Computed values

r²SCAN gives UV₂ in Fd3̄m a volume of the unit cell (Z = 8) of 383.5 Å³. r2SCAN+rVV10 gives IrTe6I3 in R-3c a cell volume V (hexagonal axes) of 2078 Å³ and a number of atoms in the cell of 60.